Compound & Symmetry & Case & expt. & Theory & Remark & Result \\
\hline
Ti2N & P-31m & (10-11) surface, 12.9 Å film & - & HISS & - & calculated band gap 0.00 eV \\
Mg2IrSb & P63/mmc & - & - & DFT (r2SCAN) & - & Fermi-level density of states 0.22 per eV per atom \\
Ruddlesden-Popper ZrBa2O4 & I4/mmm, tetragonal & +3% uniaxial strain along [001] & - & HSE06+BSE & doubtful: the reference from which the result counts may be unsound & lowest direct exciton binding energy 0.503 eV \\
Pt2RhGe & P4/mmm & - & - & DFT (r2SCAN) & - & resistivity–mean free path product along the worst axis 14.9 ×10⁻¹⁶ Ω m² \\
Ag5(PO4)F2 & Amm2 & - & - & HSE06 with spin–orbit coupling & - & thermopower S (undoped, a direction, 900 K) -243 μV K⁻¹; intrinsic b-axis thermopower at 900 K -780 μV K⁻¹; intrinsic c-axis thermopower at 900 K -597 μV K⁻¹ \\
CuPd2F6 & C2/c & - & - & r2SCAN+rVV10 shifted to the HSE06 gap & - & energy at which direct absorption first reaches 1 per micrometre 2.92 eV; calculated excess of the optical onset over the energy gap 0.11 eV; energy at which direct absorption first reaches 10 per micrometre 2.97 eV; α at 589 nm (direct transitions only) 0.00 per μm; ideal solar cell efficiency for a 0.5 μm thick absorber with direct absorption only 5.3 % \\
MoNaKF6 & P-31c, trigonal & - & - & r2SCAN+U & - & V_zz(K) -0.60 ×10²¹ V/m²; potassium electric field gradient (EFG) asymmetry parameter 0.00; absolute value of the nuclear quadrupole coupling constant of potassium 0.873 MHz; highest nuclear quadrupole resonance frequency of potassium 0.436 MHz; V_zz(Na) 0.44 ×10²¹ V/m²; sodium electric field gradient (EFG) asymmetry parameter 0.00 \\
K2NiF4-type AgCs2F4 & I4/mmm, tetragonal & - & - & DFT (r2SCAN) & - & Fermi-level density of states 0.12 per eV per atom \\
Al2O3–Ir3Ca interface & - & - & - & DFT (r2SCAN) & a learned potential made the glass & electrode work function (WF) after interface cleavage 2.51 eV; rigid work of separation 1.92 J/m2 \\
PtBaF & R-3m, rhombohedral & - & - & DFT (r2SCAN) & - & mean atoms-in-molecules (AIM) basin volume for Ba 25.7 Å3; mean atoms-in-molecules (AIM) basin volume for Pt 25.9 Å3; mean atoms-in-molecules (AIM) basin volume for F 16.6 Å3 \\
RbSbAs2O8 & R-3, rhombohedral & - & - & r2SCAN with spin–orbit coupling & - & r2SCAN+SOC band gap 3.28 eV \\
Ag4Pd2La3 & C2/m, monoclinic & - & - & DFT (r2SCAN) & - & La 5d orbital occupancy per atom 2.2; barycentre of the filled part of the La 5d band referenced to the Fermi energy -2.27 eV; La 4f orbital occupancy per atom 0.2; barycentre of the filled part of the La 4f band referenced to the Fermi energy -2.24 eV; Pd 4d orbital occupancy per atom 9.3; barycentre of the filled part of the Pd 4d band referenced to the Fermi energy -3.05 eV \\
C16H12BrNO3 & P-1, triclinic & - & - & r2SCAN+rVV10 & - & hole effective mass at 10° from the b axis 9.5 mₑ \\
Zn4Co3 & R-3m, rhombohedral & - & - & DFT (r2SCAN) & - & K_0 133 GPa \\
RbTlCeCl6 & P-31c & - & - & r2SCAN+rVV10 & - & energy above the ground-state hull 57 meV/atom; atomisation energy per atom 3.77 eV atom⁻¹; density 3.50 g/cm³; spin-orbit-corrected formation energy per atom -2.044 eV atom⁻¹ \\
C6H6Se4 & P21, monoclinic & at 1 GPa & - & PBEsol+D3(BJ) & - & calculated smallest direct gap 0.797 eV \\
Zn2MnBa2As2O2 & I4/mmm, tetragonal & neutral Va_As center, 36-atom cell & - & DFT (r2SCAN) & - & electronic density of states near the Fermi level (within about 0.4 eV) 0.115 states/eV per atom; total magnetization of the cell 18.02 μB; maximum local spin moment 4.290 μB \\
Rb3TcO4 & I-42m & +2% uniaxial strain along [100], other dimensions held & - & hybrid DFT (HSE06) & - & calculated band gap 2.23 eV \\
C14H10CdN6S2 & P-1, triclinic & - & - & r2SCAN with spin–orbit coupling & - & spin splitting ΔE_VB 0.00 meV; spin-splitting coefficient α_VB 0.00 eV Å; energy separation of the spin-split conduction bands 0.00 meV; spin-splitting coefficient α_CB 0.00 eV Å \\
C12H2F8N2S4 & P21/c, monoclinic & - & - & r2SCAN with spin–orbit coupling & - & spin splitting ΔE_VB 0.00 meV; spin-splitting coefficient α_VB 0.00 eV Å; energy separation of the spin-split conduction bands 0.00 meV; spin-splitting coefficient α_CB 0.00 eV Å \\
Rh3Hf2 & C2/m, monoclinic & - & - & DFT (r2SCAN) & - & real part of the dielectric constant at a wavelength of 633 nm 3.9; ε″(633 nm) 22 \\
Mn5Si3-type Zr5Si3 & - & - & band gap 0 eV (a metal, no gap) & DFT (r2SCAN) & - & calculated band gap 0.00 eV \\
NiCo2Mo & I4/mmm, tetragonal & neutral Va_Mo center, 32-atom cell, from the pure elements & - & DFT (r2SCAN) & doubtful: the cells may differ in a second way, such as a distortion that only some of them made, so their differences needn't come from the stated change & formation enthalpy 1.19 eV \\
Ga2Cu9Sc3 & Immm, orthorhombic & - & - & DFT (r2SCAN) & - & mean atoms-in-molecules (AIM) basin volume for Sc 11.4 Å3; mean atoms-in-molecules (AIM) basin volume for Cu 15.4 Å3; mean atoms-in-molecules (AIM) basin volume for Ga 15.6 Å3 \\
SnAg3Y2 & Fmmm, orthorhombic & - & - & DFT (r2SCAN) & - & Fermi-level density of states 0.57 per eV per atom \\
AgY2NaSe4 & P2/m, monoclinic & -2% uniaxial strain along [010] & - & hybrid DFT (HSE06) & - & lowest zone-center optical phonon frequency (negative if imaginary) 14.75 1/cm \\
BiCuPtS3 & P212121 & Mg on Cu's site & - & hybrid DFT (HSE06) & further charges may be stable & (0/+) donor level above the valence band 1.28 eV; (0/+) donor level below the conduction band 0.00 eV \\
C8H5CuN7O2 & P-1, triclinic & - & - & r2SCAN+rVV10 & - & T_MFA 69 K; paramagnetic Curie temperature θ_p 69 K; bandwidth of spin-wave excitations 72 meV \\
Al7BN8(010) slab & Cm, monoclinic & terminated by N over Al4N2, from the bulk band edges & - & DFT (r2SCAN) & - & surface ionization potential 5.64 eV \\
Pu2CoCdO8 & Cmmm, orthorhombic & - & - & r2SCAN+U & - & electron effective mass 3.50 mₑ \\
SrCaCrNbO6 & Pc & - & - & r2SCAN+U & - & m_h* (13° from a) 11 mₑ; m*_h,b 12 mₑ; hole effective mass at 13° from the normal to the ab plane 15 mₑ \\
PtPrSi & I41md, tetragonal & - & - & DFT (r2SCAN) & - & Fermi-level density of states 0.67 per eV per atom \\